K2 O4 Te1 in I4/mmm
functional: DFT (LDA)
computed minimum direct band gap: 2.112 eV

S2 Sc2 Se1 in Immm
functional: DD-RSH-CAM
computed band gap: 2.37 eV